Simulation summary

formula	symmetry	measured	theory	superconducting transition temperature from anisotropic Eliashberg theory with the r2SCAN functional [K]
NbThSi3	P6_3/mmc	-	anisotropic Eliashberg theory in r2SCAN	0.0
L12 AlZr3	-	superconducting temperature 0.73 K	anisotropic Eliashberg theory in r2SCAN	0.7